First-principles data

We ran PBEsol+DMFT on Al4 Fe5 Sn1 (P4/mmm) and found that its γ is 53.32 mJ/(mol K²).

We ran PBEsol+DMFT on Nb1 Sb1 Ti2 (P4/mmm) and found that its γ is 7.828 mJ/(mol K²).

When Co3 Ni4 Ru1 Si4 (Pm) is calculated with PBEsol+DMFT, the γ is 39.14 mJ/(mol K²).

When C3 Ge1 Nb1 Si2 Sn1 (Cm) is calculated with PBEsol+DMFT, the γ is 14.120 mJ/(mol K²).

We ran PBEsol+DMFT on As1 Ge1 Ti1 (P4/nmm) and found that its γ is 2.925 mJ/(mol K²).

When La4RhLi3 (Pmm2) (on the lattice of La4RhCu3) is calculated with PBEsol+DMFT, the γ is 15.392 mJ/(mol K²).

We ran PBEsol+DMFT on C1 Ta2 V1 (P6_3/mmc) (with the lattice vectors of Ta2AlC) and found that its γ is 17.900 mJ/(mol K²).

When Ta2CuPdAl2 (C2/m) is calculated with PBEsol+DMFT, the γ is 8.994 mJ/(mol K²).

We ran PBEsol+DMFT on CdV2Se4 (C2/m) and found that its γ is 24.878 mJ/(mol K²).

We ran PBEsol+DMFT on Co2 Cu3 Pd2 (Imm2) and found that its γ is 76.72 mJ/(mol K²).

We ran PBEsol+DMFT on Co3 Rh3 Ru2 (P2/m) and found that its γ is 62.400 mJ/(mol K²).

We ran PBEsol+DMFT on Nb1 Pt2 (Immm) (+4.5% [100]/[001] shear strain) and found that its γ is 4.074 mJ/(mol K²).

When Cs1 O4 Rb2 Rh1 (I-4m2) (uniaxial strain ∥ [001]: -2%) is calculated with PBEsol+DMFT, the γ is 15.768 mJ/(mol K²).

We ran PBEsol+DMFT on Au1 Pt1 Ru1 V1 (Pmmm) and found that its γ is 20.928 mJ/(mol K²).

We ran PBEsol+DMFT on the (10-11) surface of Co2Sb3 (R-3c) (7.9 Å film) and found that its γ is 17.305 mJ/(mol K²).

When Ni2 S3 Se1 (P-3m1) is calculated with PBEsol+DMFT, the γ is 7.794 mJ/(mol K²).